DFT results

crystal	space group	system	theory	remark	result	experiment
LiZnTaO4	P4322	-	r²SCANh	-	computed band-gap energy 4.88 eV	-
sodium disulfide	R3m	-	GW (G₀W₀@HSE06)	-	computed band-gap energy 3.59 eV	-
Zr4Al2S(001)	C2/m	-	DFT (r2SCAN)	-	surface energy per unit area 1.69 J/m^2	-
Ag2Ga2TeS3	C2	gallium-on-silver antisite defect (Ga_Ag)	r²SCAN with HSE06 band edges	further charges may be stable	E_ZPL (hole capture, initial charge 0) 0.97 eV; reorganisation energy λ for hole capture by a centre of charge 0 0.47 eV; average phonon energy ⟨ħω⟩ for hole trapping at a defect of charge 0 18 meV; Huang–Rhys factor (lower bound) for hole capture in the 0 charge state 25.5; classical hole capture barrier from the configuration coordinate diagram (initial charge 0) 0.14 eV; peak photon energy emitted if hole capture by the 0 charge state is radiative 0.51 eV	-
SrPdF6	R-3m	-	r²SCAN shifted to the HSE06 gap	-	long-wavelength index of refraction 1.73; high-frequency dielectric constant 3.01; real part of the complex refractive index at 589 nm 1.77; long-wavelength refractive-index anisotropy 0.098; birefringence at 589 nm 0.106; Abbe number 30	-
rubidium tellurate	I4/mmm	-	MACE-MPA-0 (machine-learned potential)	-	E_f -1.48 eV atom⁻¹	-
SrNb2O6	P21/c	-	DFT (r2SCAN)	-	mean net atomic charge of Sr from Bader analysis 1.67 e; mean net atomic charge of Nb from Bader analysis 2.86 e; mean net atomic charge of O from Bader analysis -1.23 e	-
sulfur	P3121	-	r²SCAN+rVV10	-	Vzz at the S nucleus -26.4 ×10²¹ V/m²; quadrupole asymmetry parameter for sulfur 0.53; magnitude of e²qQ/h at the S site 44.3 MHz; highest S NQR frequency 23.2 MHz	-
VWCr3	Cmcm	-	DFT (r2SCAN)	-	logarithmic volume derivative of the magnetic moment 4.34; K 163 GPa	-
Fe2NbS3	P21/m	-	r²SCAN+rVV10	-	logarithmic volume derivative of the magnetic moment 0.47; K 27.5 GPa	-
Fe2RuRh9	P4/mmm	-	DFT (r2SCAN)	-	net magnetic moment μ 0.00 μB/atom	-
TlPm(SO4)2	C2/m	-	DFT (r2SCAN)	-	average volume per atom 17.6 Å3/atom	-
SrLa3Te4	Cmmm	-	PET-MAD-S 1.6 (machine-learned potential)	-	E_f -1.85 eV atom⁻¹	-
RbKCuAs	P21/m	Ba substituting for Rb, 1 in 8	r²SCAN+SOC	-	computed largest energy gap near the Fermi level 1.238 eV; computed energy gap between occupied and unoccupied states 0.000 eV	-
YZnNiGe2(100)	I-4m2	thickness t = 4.0 Å	DFT (r2SCAN)	doubtful	vacuum work function 4.07 eV	-
SrMgAl2	Cmcm	-	DFT (r2SCAN)	-	K0 42 GPa	-
BaPtGeO6	P312	at 600 K	DFT (r2SCAN)	-	median heat-carrier MFP 9.5 nm; median phonon group velocity (heat-carrying modes) 2.3 km s⁻¹; median heat-carrier lifetime 4.4 ps	-
antifluorite Mg2Ge	Fm-3m	on the r2SCAN structure	r²SCAN0	-	computed smallest valence-to-conduction band separation at the same k-point 2.63 eV	smallest direct gap = 1.6 eV (fluorite, Γ15 to Γ1 transition, from optical spectra)
Ba2YTe3	C2/m	-	r²SCAN+rVV10	-	rigidity modulus 23.7 GPa; elastic modulus (E) 59.8 GPa; Poisson ratio 0.26; mass density 5.55 g/cm3; K 42.2 GPa; Ranganathan–Ostoja-Starzewski anisotropy index 2.1	-
Y3AgZn2	P-3m1	-	PET-OMAD-S (machine-learned potential)	-	elastic stiffness constant C44 24.27 GPa; νH 0.310; isotropic aggregate VP 3.993 km s⁻¹; S-wave velocity of the polycrystalline material 2.095 km s⁻¹; θD^el 248.0 K	-
CaV(BO3)2	P-1	-	r²SCAN+U	-	K0 133 GPa	-
Ca4YPt5	P4/mmm	-	DFT (r2SCAN)	metallic, and in good metals electrons carry most of the heat	K/G 2.38; longitudinal acoustic velocity 3.63 km s⁻¹; vt 1.88 km s⁻¹; mean sound speed 2.11 km s⁻¹; Debye temperature TD 228 K; minimal lattice thermal conductivity (k_min) 0.54 W m⁻¹ K⁻¹	-
Ba2ZnPtO6	Fm-3m	-	DFT (r2SCAN)	-	real part of the dielectric function at 633 nm 0.90; imaginary part of the relative permittivity at 633 nm 4.3	-
K3ErSi2O7	P63/mcm	-	DFT (r2SCAN)	-	number of electrons in occupied 3p states per K atom 6.0; mean energy of the filled potassium 3p states measured from the valence band edge -11.98 eV; number of electrons in occupied 5d states per Er atom 1.3; mean energy of the filled erbium 5d states measured from the valence band edge -2.76 eV; number of electrons in occupied 3p states per Si atom 0.9; mean energy of the filled silicon 3p states measured from the valence band edge -3.72 eV	-
Y2ScIn2	Immm	-	DFT (r2SCAN)	-	Y 4d partial density of states at the Fermi level per eV per Y atom 0.68; Sc 3d partial density of states at the Fermi level per eV per Sc atom 0.71; In 5s partial density of states at the Fermi level per eV per In atom 0.012; In 5p partial density of states at the Fermi level per eV per In atom 0.25	-
K-phase YSiO2N	C2/c	carbon atom occupying an oxygen lattice site (C_O), site (0.16, 0.48, 0.7), multiplicity 8, Wyckoff letter f	r²SCAN with HSE06 band edges	By its imaginary polar vibration the perfect crystal would distort at 0 K, and these numbers are for the undistorted form	E_ZPL (hole capture, initial charge -2) 3.01 eV; reorganisation energy λ for hole capture by a centre of charge -2 1.07 eV; average phonon energy ⟨ħω⟩ for hole trapping at a defect of charge -2 69 meV; Huang–Rhys factor (lower bound) for hole capture in the -2 charge state 15.4; classical hole capture barrier from the configuration coordinate diagram (initial charge -2) 0.89 eV; peak photon energy emitted if hole capture by the -2 charge state is radiative 1.95 eV	-
AlGa3S6	Cm	-	DFT (r2SCAN)	-	mean separation ⟨d⟩ between gallium and its 4 closest neighbors 2.298 Å; mean separation ⟨d⟩ between aluminum and its 4 closest neighbors 2.271 Å	-
Sr4Al6O12Se	I-43m	-	r²SCAN+rVV10	-	average volume per atom 17.5 Å3/atom	-
β-zirconium monosilicide	Cmcm	-	HSE06 with spin–orbit coupling	-	ratio of a-axis electrical conductivity to relaxation time at 300 K without doping 250 ×10¹⁸ per Ω m s; ratio of a-axis electrical conductivity to relaxation time at 600 K without doping 250 ×10¹⁸ per Ω m s; ratio of a-axis electrical conductivity to relaxation time at 900 K without doping 250 ×10¹⁸ per Ω m s; intrinsic σ/τ along b at 300 K 280 ×10¹⁸ per Ω m s; intrinsic σ/τ along b at 600 K 280 ×10¹⁸ per Ω m s; intrinsic σ/τ along b at 900 K 280 ×10¹⁸ per Ω m s	-
InAl4N2As3	R3m	keeping the InGa4N2As3 lattice	DFT (r2SCAN)	-	mean nearest-neighbour distance 2.219 Å; avg. 1NN shell distance (Al site) 2.311 Å	-
MgGa2SiN4	I-42m	pressurized to 3 GPa	r²SCAN+D3(BJ)	-	static dielectric constant 8.7	-
ZnSnO3 glass	-	chlorine at an interstitial site (Cl_i), mean of the individual site values	hybrid DFT (HSE06)	this method failed its lab check; a learned potential made the glass	ε(+1/0) − Ev 2.05 eV; Ec − ε(+1/0) 0.46 eV; ε(0/-1) − Ev 1.28 eV; Ec − ε(0/-1) 1.22 eV; ε(+1/-1) − Ev 1.66 eV; Ec − ε(+1/-1) 0.84 eV	-